Simulation summary

| Compound | Space group | Case | Theory | Remark | ⟨σ∥⟩ (tension positive) [GPa] |
|---|---|---|---|---|---|
| Cu5AuAg2In6Sn2 | Fmm2 | (010) in-plane biaxial strain of -1.2% | r²SCAN | - | -1.392 |
| TaPt6Pb intermetallic | Amm2 | (100) in-plane biaxial strain of +1%, no out-of-plane cell relaxation | EAM (force field) | doubtful: it relaxed to a cell whose proportions differ from the given one's by over 8% | 2.210 |
| WO3 (tungsten oxide) | P-42_1m | (100) in-plane biaxial strain of -2.25%, no out-of-plane cell relaxation | TM | - | 1.701 |
| In8Ge3 (indium germanide) | C2/m | (001) in-plane biaxial strain of +3.6%, no out-of-plane cell relaxation | PBEsol | - | 3.474 |